DFT results

compound  symmetry  theory  result
CsNiAsO4  R-3  r²SCAN+U  unit cell volume (hexagonal axes, Z = 6) 693.8 Å³
2H-vanadium ditelluride  -  rVV10  unit cell volume (Z = 2) 159.9 Å³; volume per atom 26.64 Å³